When Sc2IrAg in No. 225 is calculated with r2SCAN, the lowest optical phonon frequency at Γ (imaginary shown as negative) is 91.25 cm-1, the orientation-averaged linear thermal expansion coefficient α_L(300 K) is 10.78 10⁻⁶/K, the Grüneisen coefficient at a temperature of 300 K is 1.923, the heat capacity at constant pressure (300 K) is 98.08 J/(mol K) and the entropy at 298.15 K is 148.80 J/(mol K).